Q: What does DFT-PBEsol give for Ge3Si3N8 (space group P-6) ([0001] axis strained by +1%, remaining dimensions unchanged)?
A: The εs is 9.2.

Q: What does DFT-r2SCAN give for NaSi2BO6 (space group P43)?
A: The εs is 5.9.

Q: What does DFT-PBEsol give for PbZnSe2 (space group P-4m2) (remark: doubtful)?
A: The εs is 13.7.

Q: What does DFT-r2SCAN give for Nd2W2O7(TeO3)2 (space group P-1)?
A: The εs is 14.0.

Task: estimate the r²SCAN+rVV10 result for KTaB2O6 (space group Pna21).
Answer: εs 12.4

Task: estimate the DFT-r2SCAN result for Rb2UZrO6 (space group P4mm).
Answer: εs 25.2

Task: estimate the DFT-HSE06 result for SrMg2As2 (space group P-3m1).
Answer: εs 13.4

Task: estimate the DFT-r2SCAN result for RuSeS (space group P213).
Answer: εs 19.3

Q: What does DFT-PBEsol give for NaLiSe (space group P4/nmm)?
A: The εs is 7.7.

Task: estimate the DFT-HSE06 result for beta-SrCN2 (space group R-3m).
Answer: εs 7.6

Task: estimate the DFT-PBE result for cubic perovskite CsCdF3 (space group Pm-3m).
Answer: εs 9.6

Task: estimate the r²SCAN+rVV10 result for CsLiTiSe3 (space group Cmc21).
Answer: εs 18.7

Task: estimate the DFT-r2SCAN result for Sc2GaF9 (space group P-3m1).
Answer: εs 6.7

Q: What does DFT-r2SCAN give for Mg3ZnO4 (space group Pm-3m) (+0.75% shear strain between [001] and [110])?
A: The εs is 12.3.

Q: What does DFT-r2SCAN give for Na5(HPO4)(PO4) (space group Pmn21)?
A: The εs is 5.2.

Task: estimate the DFT-r2SCAN result for Li4Al3Ge3O12Cl (space group P-43n).
Answer: εs 5.4

Task: estimate the DFT-r2SCAN result for SrLu2BeO5 (space group I4/mcm).
Answer: εs 17.7

Task: estimate the DFT-PBEsol result for Zn5S3Se2 (space group R3m) (at a pressure of 1 GPa).
Answer: εs 9.3

Task: estimate the DFT-r2SCAN result for corundum-type In2O3 (space group R-3c).
Answer: εs 12.1

Task: estimate the r²SCAN+rVV10 result for BiScTe3 (space group C2/m).
Answer: εs 26.1

Q: What does DFT-r2SCAN give for Li2TaSbO6 (space group P-1)?
A: The εs is 13.2.

Q: What does DFT-r2SCAN give for CsLaW2O8 (space group P-3m1)?
A: The εs is 6.7.

Q: What does DFT-r2SCAN give for wurtz-stannite Li2CdGeO4?
A: The εs is 7.2.

Task: estimate the DFT-r2SCAN result for Suzuki phase Li6MgBr8.
Answer: εs 12.1